Ba1 Mg12 [I4/mmm] was studied in DFT-r2SCAN, where its absorption of a small sphere in water (400 to 700 nm) equals 9.8 μm²/μm³ and its absorption of a small sphere in water (700 to 1350 nm) equals 2.2 μm²/μm³.
Within DFT-r2SCAN, Cu1 Hf2 Si2 [C2/m] is found to have an absorption of a small sphere in water (400 to 700 nm) of 13 μm²/μm³ and an absorption of a small sphere in water (700 to 1350 nm) of 4.9 μm²/μm³.
Within DFT-r2SCAN, As2 C2 Nb3 Ti1 [P3m1] is found to have an absorption of a small sphere in water (400 to 700 nm) of 13 μm²/μm³ and an absorption of a small sphere in water (700 to 1350 nm) of 4.3 μm²/μm³.
Within DFT-r2SCAN, Ga1 In1 Mg1 [Amm2] is found to have an absorption of a small sphere in water (400 to 700 nm) of 5.1 μm²/μm³ and an absorption of a small sphere in water (700 to 1350 nm) of 1.2 μm²/μm³.
Within DFT-r2SCAN, Co2Ga [I4/mmm] is found to have an absorption of a small sphere in water (400 to 700 nm) of 22 μm²/μm³ and an absorption of a small sphere in water (700 to 1350 nm) of 6.2 μm²/μm³.
Ir2 Mg2 Rh1 Sn1 Y3 [Amm2] was studied in DFT-r2SCAN, where its absorption of a small sphere in water (400 to 700 nm) equals 15 μm²/μm³ and its absorption of a small sphere in water (700 to 1350 nm) equals 5.4 μm²/μm³.
Ir1 V9 [C2/m] was studied in DFT-r2SCAN, where its absorption of a small sphere in water (400 to 700 nm) equals 10 μm²/μm³ and its absorption of a small sphere in water (700 to 1350 nm) equals 4.2 μm²/μm³.
As2 Cu1 Pd1 Sr1 [P4/nmm] was studied in DFT-r2SCAN, where its absorption of a small sphere in water (400 to 700 nm) equals 24 μm²/μm³ and its absorption of a small sphere in water (700 to 1350 nm) equals 7.7 μm²/μm³.
FeNi6Pd [P-6m2] was studied in DFT-r2SCAN, where its absorption of a small sphere in water (400 to 700 nm) equals 13 μm²/μm³ and its absorption of a small sphere in water (700 to 1350 nm) equals 3.8 μm²/μm³.
In1 Ti3 [I4/mmm] was studied in DFT-r2SCAN, where its absorption of a small sphere in water (400 to 700 nm) equals 14 μm²/μm³ and its absorption of a small sphere in water (700 to 1350 nm) equals 4.1 μm²/μm³.
La2 S4 Sc1 Y1 [P2/m] was studied in DFT-r2SCAN, where its absorption of a small sphere in water (400 to 700 nm) equals 51 μm²/μm³ and its absorption of a small sphere in water (700 to 1350 nm) equals 6.1 μm²/μm³.
EuMn2O8 [P-3m1] was studied in r2SCAN+rVV10, where its absorption of a small sphere in water (400 to 700 nm) equals 9.8 μm²/μm³ and its absorption of a small sphere in water (700 to 1350 nm) equals 3.6 μm²/μm³.
Ir2 Sn2 Y1 [P4/nmm] was studied in DFT-r2SCAN, where its absorption of a small sphere in water (400 to 700 nm) equals 18 μm²/μm³ and its absorption of a small sphere in water (700 to 1350 nm) equals 6.1 μm²/μm³.
Au10 Mg1 Sr1 [Pmmm] was studied in DFT-r2SCAN, where its absorption of a small sphere in water (400 to 700 nm) equals 28 μm²/μm³ and its absorption of a small sphere in water (700 to 1350 nm) equals 5.4 μm²/μm³.
Within DFT-r2SCAN, Al2 Au4 Cu1 Sc1 [R-3m] is found to have an absorption of a small sphere in water (400 to 700 nm) of 21 μm²/μm³ and an absorption of a small sphere in water (700 to 1350 nm) of 3.1 μm²/μm³.
Within DFT-r2SCAN, Cu1 Ni2 Sc3 Zn3 [P-62m] is found to have an absorption of a small sphere in water (400 to 700 nm) of 17 μm²/μm³ and an absorption of a small sphere in water (700 to 1350 nm) of 6.0 μm²/μm³.
La1 Ru1 Y1 [P21/c] was studied in DFT-r2SCAN, where its absorption of a small sphere in water (400 to 700 nm) equals 14 μm²/μm³ and its absorption of a small sphere in water (700 to 1350 nm) equals 5.6 μm²/μm³.
Within DFT-r2SCAN, Ba2RhPt3Ga4 [P-4m2] is found to have an absorption of a small sphere in water (400 to 700 nm) of 24 μm²/μm³ and an absorption of a small sphere in water (700 to 1350 nm) of 5.0 μm²/μm³.
Within DFT-r2SCAN, Ba2Ag6AuZn [C2/m] is found to have an absorption of a small sphere in water (400 to 700 nm) of 39 μm²/μm³ and an absorption of a small sphere in water (700 to 1350 nm) of 5.3 μm²/μm³.
Within DFT-r2SCAN, B4 Ca2 Co1 Ru3 [P-4m2] is found to have an absorption of a small sphere in water (400 to 700 nm) of 14 μm²/μm³ and an absorption of a small sphere in water (700 to 1350 nm) of 6.1 μm²/μm³.
Within DFT-r2SCAN, Au4 La1 Zn9 [I4/mcm] is found to have an absorption of a small sphere in water (400 to 700 nm) of 15 μm²/μm³ and an absorption of a small sphere in water (700 to 1350 nm) of 4.1 μm²/μm³.
Within DFT-r2SCAN, As1 C1 Ti1 V1 [P-3m1] is found to have an absorption of a small sphere in water (400 to 700 nm) of 15 μm²/μm³ and an absorption of a small sphere in water (700 to 1350 nm) of 4.7 μm²/μm³.
As1 Mo2 S2 [P21/m] was studied in DFT-r2SCAN, where its absorption of a small sphere in water (400 to 700 nm) equals 8.0 μm²/μm³ and its absorption of a small sphere in water (700 to 1350 nm) equals 4.9 μm²/μm³.
Hf1 Mn1 Pt2 [P4/mmm] was studied in DFT-r2SCAN, where its absorption of a small sphere in water (400 to 700 nm) equals 12 μm²/μm³ and its absorption of a small sphere in water (700 to 1350 nm) equals 4.1 μm²/μm³.
Zr3Ag2 [I4/mmm] was studied in DFT-r2SCAN, where its absorption of a small sphere in water (400 to 700 nm) equals 14 μm²/μm³ and its absorption of a small sphere in water (700 to 1350 nm) equals 5.4 μm²/μm³.
Within DFT-r2SCAN, Ge2 P1 Zn1 [Pmm2] is found to have an absorption of a small sphere in water (400 to 700 nm) of 8.8 μm²/μm³ and an absorption of a small sphere in water (700 to 1350 nm) of 8.4 μm²/μm³.
Within DFT-r2SCAN, Mo1 Ni3 Te4 [P-43m] is found to have an absorption of a small sphere in water (400 to 700 nm) of 18 μm²/μm³ and an absorption of a small sphere in water (700 to 1350 nm) of 4.3 μm²/μm³.
Within DFT-r2SCAN, Ba1 P2 Rh2 [C2/c] is found to have an absorption of a small sphere in water (400 to 700 nm) of 20 μm²/μm³ and an absorption of a small sphere in water (700 to 1350 nm) of 5.8 μm²/μm³.
Within DFT-r2SCAN, La5Ir3Ga2 [I213] is found to have an absorption of a small sphere in water (400 to 700 nm) of 12 μm²/μm³ and an absorption of a small sphere in water (700 to 1350 nm) of 6.3 μm²/μm³.
Within DFT-r2SCAN, Al1 Co1 Ga2 [Cmcm] is found to have an absorption of a small sphere in water (400 to 700 nm) of 7.3 μm²/μm³ and an absorption of a small sphere in water (700 to 1350 nm) of 3.6 μm²/μm³.
Within DFT-r2SCAN, Ba1 Mg11 [I41/amd] is found to have an absorption of a small sphere in water (400 to 700 nm) of 9.9 μm²/μm³ and an absorption of a small sphere in water (700 to 1350 nm) of 2.2 μm²/μm³.
In3 Ir2 Zr3 [P-62m] was studied in DFT-r2SCAN, where its absorption of a small sphere in water (400 to 700 nm) equals 13 μm²/μm³ and its absorption of a small sphere in water (700 to 1350 nm) equals 4.1 μm²/μm³.